HSEsol gives B4C (boron carbide) [Cm] an a-axis lattice constant of 8.707 angstrom, a b-axis length of 5.563 angstrom, a lattice constant c of 5.012 angstrom and a lattice angle β of 118.77 deg.